Compound  Symmetry  Case  Functional  Remark  Photoluminescence linewidth at room temperature for recombination of a conduction-band electron with the defect in charge state -1 [eV]
ZnInGaO4  R3m  K on In's site  DFT-HSE06  further charges may be stable  0.61